{"formula": "Cr2W5O13", "sg": "P-1", "xc": "r2SCAN+U", "density [g/cm³]": 9.04, "energy above competing phases [meV/atom]": 60}
{"formula": "NiSr", "sg": "Cmcm, orthorhombic", "xc": "r2SCAN", "density [g/cm³]": 4.71, "cohesive energy [eV/atom]": 3.18, "states at Fermi level [per eV per atom]": 0.55}
{"formula": "RhTe", "sg": "P63/mmc", "xc": "r2SCAN", "density [g/cm³]": 9.58, "cohesive energy [eV/atom]": 4.20, "states at Fermi level [per eV per atom]": 0.58}
{"formula": "Na₃H₃O", "sg": "Cm, monoclinic", "xc": "r2SCAN", "density [g/cm³]": 1.69, "energy above competing phases [meV/atom]": 22, "cohesive energy [eV/atom]": 2.63}
{"formula": "Al₂H₃F₃", "sg": "P1, triclinic", "xc": "r2SCAN", "density [g/cm³]": 2.40, "cohesive energy [eV/atom]": 4.03}
{"formula": "Pt₂ErB", "sg": "P6₂22, hexagonal", "xc": "r2SCAN", "density [g/cm³]": 14.76, "energy above competing phases [meV/atom]": -74, "states at Fermi level [per eV per atom]": 0.19}
{"formula": "Ni₂PrSb₂", "sg": "P4/nmm, tetragonal", "xc": "r2SCAN", "density [g/cm³]": 8.36, "energy above competing phases [meV/atom]": -6, "states at Fermi level [per eV per atom]": 0.40}
{"formula": "MoCoCa₂O₆", "sg": "R3, rhombohedral", "xc": "r2SCAN+U", "density [g/cm³]": 4.68, "energy above competing phases [meV/atom]": 31}
{"formula": "Zr₂AgNaF₁₁", "sg": "P-1, triclinic", "xc": "r2SCAN", "density [g/cm³]": 3.87, "energy above competing phases [meV/atom]": 26, "cohesive energy [eV/atom]": 5.03}
{"formula": "Au₂Pd₃Ni₂O₈", "sg": "P-1, triclinic", "xc": "r2SCAN+U", "density [g/cm³]": 7.68}
{"formula": "AuVTi₂", "sg": "P4₂/mmc, tetragonal", "xc": "r2SCAN+rVV10", "density [g/cm³]": 9.08, "energy above competing phases [meV/atom]": -3, "cohesive energy [eV/atom]": 4.97, "states at Fermi level [per eV per atom]": 0.70}
{"formula": "NiK₂As₂", "sg": "I4₁/amd, tetragonal", "xc": "PBE", "density [g/cm³]": 3.44, "energy above competing phases [meV/atom]": 81, "cohesive energy [eV/atom]": 2.83}